First-principles data

WSi2 on a Si (110) substrate, with O segregation / r2SCAN with HSE06 band edges (remark: this method failed its lab check) / n-type barrier height 0.55 eV / p-type barrier height 0.57 eV
RhSn on an InGaAs2 (001) substrate / r2SCAN with HSE06 band edges (remark: this method failed its lab check) / n-type barrier height 0.00 eV / p-type barrier height 0.52 eV
Ta (110) [Im-3m]/BeTe (110) [F-43m] interface / r2SCAN+rVV10 with HSE06 band edges (remark: this method failed a lab check: a barrier's change between two metals on one substrate) / n-type barrier height 1.30 eV / p-type barrier height 1.08 eV
SiGe–a-Ti0.9Zr0.1O1.71N0.19 interface / r2SCAN with hybrid band edges (remark: a learned potential made the glass; this method failed its lab check) / electron injection barrier 0.428 eV / hole injection barrier 2.77 eV
interface between Pt (111) and La-terminated La2SiO5 (010) / r2SCAN+rVV10 with HSE06 band edges / n-type barrier height 3.36 eV
TaAl3 on a GaN (0001) substrate / r2SCAN with HSE06 band edges (remark: this method failed its lab check) / n-type barrier height 0.64 eV / p-type barrier height 2.51 eV
ScGa3 on a Si (111) substrate / r2SCAN with HSE06 band edges (remark: this method failed its lab check) / n-type barrier height 0.49 eV / p-type barrier height 0.63 eV
HoTe (100) [Fm-3m]/KCl (100) [Fm-3m] interface / r2SCAN+rVV10 with HSE06 band edges (remark: this method failed a lab check: a barrier's change between two metals on one substrate; 4f levels left out) / n-type barrier height 0.465 eV / p-type barrier height 6.13 eV
Gd3Si5 on a Si (001) substrate, with Sr segregation / r2SCAN with HSE06 band edges (remark: this method failed its lab check; 4f levels left out) / n-type barrier height 0.28 eV / p-type barrier height 0.84 eV
LaRh2 (110) [Fd-3m]/AlNbO4 (110) [C2/m] interface / r2SCAN+rVV10 with HSE06 band edges (remark: this method failed a lab check: a barrier's change between two metals on one substrate) / n-type barrier height 1.03 eV / p-type barrier height 4.09 eV
Zr3Si2 on Si(111), with segregated C / r2SCAN with HSE06 band edges (remark: this method failed its lab check) / n-type barrier height 0.41 eV / p-type barrier height 0.71 eV
PtCoO2 (01-12) [R-3m]/PbZrO3 (001) [Pbam] interface / r2SCAN+rVV10 with HSE06 band edges (remark: this method failed a lab check: a barrier's change between two metals on one substrate) / n-type barrier height 1.62 eV / p-type barrier height 1.91 eV
Ac (111) [Fm-3m]/ZnSiO3 (110) [C2/c] interface / r2SCAN+rVV10 with HSE06 band edges (remark: this method failed a lab check: a barrier's change between two metals on one substrate) / n-type barrier height 1.31 eV / p-type barrier height 4.24 eV
TiN (100) [Fm-3m]/BaHfN2 (001) [P4/nmm] interface / r2SCAN+rVV10 with HSE06 band edges (remark: this method failed a lab check: a barrier's change between two metals on one substrate) / n-type barrier height -0.41 eV / p-type barrier height 2.55 eV
Cu6Sn5 (001) [C2/c]/ZrCoBi (110) [F-43m] interface / r2SCAN+rVV10 with HSE06 band edges (remark: this method failed a lab check: a barrier's change between two metals on one substrate) / n-type barrier height 0.55 eV / p-type barrier height 0.75 eV
Ta on a Ga2AsP (110) substrate / r2SCAN with HSE06 band edges (remark: this method failed a lab check: a barrier's change between two contacts on one III–V crystal; this method failed a lab check: a barrier's change between two nitrides or other such compounds on Si or Ge) / n-type barrier height 1.39 eV / p-type barrier height 0.41 eV
germanium replacing silicon at the interface between TiSi(101) and Si(001), 1.69×10¹⁴/cm² / HSE06 (remark: an idealized interface; the same calculation in r2SCAN failed its lab check) / barrier height for electrons (ΦB,n) 0.58 eV / Schottky barrier height for holes 0.58 eV
YH2 (111) [Fm-3m]/Al2TiO5 (010) [Cmcm] interface / r2SCAN+rVV10 with HSE06 band edges (remark: this method failed a lab check: a barrier's change between two metals on one substrate) / n-type barrier height 0.436 eV / p-type barrier height 4.29 eV
amorphous HfO2 on 4H-SiC / r2SCAN with hybrid band edges (remark: a learned potential made the glass; this method failed a lab check: barrier for electrons) / electron injection barrier 1.055 eV [measured: the interface of HfO2 with SiC (4H): conduction band offset = 1.1 eV (HfO2's edge is the higher)]
Ra (100) [Im-3m]/Ga2O3 (01-12) [R-3c] interface / r2SCAN+rVV10 with HSE06 band edges (remark: this method failed a lab check: a barrier's change between two metals on one substrate) / n-type barrier height 0.51 eV / p-type barrier height 4.12 eV
YAg (111) [Pm-3m]/ZrS2 (0001) [P-3m1] interface / r2SCAN+rVV10 with HSE06 band edges (remark: this method failed a lab check: a barrier's change between two metals on one substrate) / n-type barrier height 0.26 eV / p-type barrier height 1.42 eV
AuSn on an AlN (0001) substrate / r2SCAN with HSE06 band edges (remark: this method failed its lab check) / n-type barrier height 2.46 eV / p-type barrier height 3.15 eV
HfNi2Si2 on GaSb(110) / r2SCAN with HSE06 band edges (remark: this method failed its lab check) / n-type barrier height 0.29 eV / p-type barrier height 0.25 eV
Nb3B4 (001) [Immm]/Li2O (111) [Fm-3m] interface / r2SCAN+rVV10 with HSE06 band edges (remark: this method failed a lab check: a barrier's change between two metals on one substrate) / n-type barrier height 2.28 eV / p-type barrier height 4.39 eV
Co2Si (001) [Pnma]/SiO2 (10-10) [P3221] interface / r2SCAN+rVV10 with HSE06 band edges (remark: this method failed a lab check: a barrier's change between two metals on one substrate) / n-type barrier height 3.04 eV / p-type barrier height 4.82 eV
Ca on a Si (001) substrate / r2SCAN with HSE06 band edges / n-type barrier height 0.0942 eV / p-type barrier height 1.02 eV [measured: Ca on Si: Schottky barrier for electrons = 0.4 eV (n-type Si, polycrystalline metal, I-V)]
1L-HfSe2/Nb (110) / r2SCAN+rVV10 with HSE06 band edges (remark: this method failed a lab check: a barrier's change between two contacts, against spectra) / n-type barrier height 0.184 eV / p-type barrier height 0.952 eV
CuTe (001) [Pmmn]/SnF4 (001) [I4/mmm] interface / r2SCAN+rVV10 with HSE06 band edges (remark: this method failed a lab check: a barrier's change between two metals on one substrate) / n-type barrier height 0.09 eV / p-type barrier height 5.45 eV
amorphous B0.5Ga0.5O1.09N0.27 on 4H-SiC / r2SCAN with hybrid band edges (remark: a learned potential made the glass; this method failed a lab check: barrier for electrons) / electron injection barrier 0.531 eV
C (0001) [P63/mmc]/MgI2 (0001) [P-3m1] interface / r2SCAN+rVV10 with HSE06 band edges (remark: this method failed a lab check: a barrier's change between two metals on one substrate) / n-type barrier height 1.70 eV / p-type barrier height 2.43 eV
Al(001) on WO3(010) (monoclinic tungsten trioxide structure) / r2SCAN+rVV10 with HSE06 band edges / n-type barrier height -0.12 eV
I4/mmm NbGa3(001) on C2/c Bi2Ti4O11(100) / r2SCAN+rVV10 with HSE06 band edges (remark: this method failed a lab check: a barrier's change between two metals on one substrate) / n-type barrier height 0.431 eV / p-type barrier height 3.13 eV